Calculated properties

r2SCAN+rVV10 predicts that AuSiTe [Pnma] has a total DOS at the Fermi energy calculated with SOC of 0.21 per eV per atom.

r²SCAN gives Hf2MnFe3 [R-3m] a total DOS at the Fermi energy calculated with SOC of 0.39 per eV per atom and a SOC-corrected cohesive energy of 5.08 eV atom⁻¹.

r2SCAN+rVV10 predicts that La3CoTe [P63/m] has a total DOS at the Fermi energy calculated with SOC of 0.66 per eV per atom.

r²SCAN gives Y4TaN5 [I4] a total DOS at the Fermi energy calculated with SOC of 0.22 per eV per atom and a SOC-corrected cohesive energy of 6.55 eV atom⁻¹.

r²SCAN gives CoPt6Zn [P4/mmm] a total DOS at the Fermi energy calculated with SOC of 0.78 per eV per atom and a SOC-corrected cohesive energy of 4.86 eV atom⁻¹.

r²SCAN predicts that Sr2PdCu3Sn4 [P-4m2] has a total DOS at the Fermi energy calculated with SOC of 0.42 per eV per atom.

r²SCAN gives LiRa2RuO6 [Fm-3m] a total DOS at the Fermi energy calculated with SOC of 0.32 per eV per atom.

r²SCAN gives K3AgHg2F9 [P-3m1] a total DOS at the Fermi energy calculated with SOC of 0.13 per eV per atom.